Calculated properties

compound  space group  theory  static electronic refractive index (DFT+DMFT)
Mn2PdO6  Pnnm  PBEsol+DMFT at 600 K with no U on the anions, paramagnetic, at long wavelengths  3.73